At the r2SCAN + spin-orbit coupling level, hexagonal ScCoAs in P-62m, no. 189 shows an orbital moments (spins along c, Co) of 0.045 μB and an orbital moments (spins along a, Co) of 0.048 μB.